Simulation summary

ZnZr2WO8 in I-42m by DFT (PBEsol) => unit cell volume (Z = 2) 257.3 Å³
Co4GeB in Pnma by DFT (r2SCAN) => volume of the unit cell 246.5 Å³, number of formula units Z 4